Crystal  Symmetry  Method  Result
LiNiMnO₄  Imma  HSE06 hybrid DFT  unit-cell volume 264.3 Å³; number of atoms in the cell 28; volume per atom 9.440 Å³
Hg₄BeS₄Te  Imm2  PET-MAD-S 1.6 (machine-learned potential)  cell volume V (20 atoms) 498.2 Å³
Mo₄N₃  Imm2  GGA-PBEsol  unit cell volume (14 atoms) 149.2 Å³
In₂Ga₃P₄Sb  Cm  DFT-LDA  cell volume V (20 atoms) 464.5 Å³
Li₂CuSn  F-43m  r2SCAN meta-GGA  unit cell volume (16 atoms) 245.0 Å³
rhodium disulfide (RhS₂)  P4₂/mnm  PET-OMAD-S (machine-learned potential)  cell volume V (Z = 2) 102.5 Å³; volume per atom 17.08 Å³
B4PN3  P-43m  GFN1-xTB (tight binding)  cell volume V 59.06 Å³; number of atoms in the cell 8; volume per atom 7.383 Å³
beta-gallium nitride  -  PET-OMat-S (machine-learned potential)  unit cell volume (Z = 4) 94.06 Å³